Calculated properties

## monoclinic AgNOF₄ (No. 14), compare: mixture
PBEsol against the same mixture relaxed again results
formation energy with respect to competing phases (PBEsol): -36 meV atom⁻¹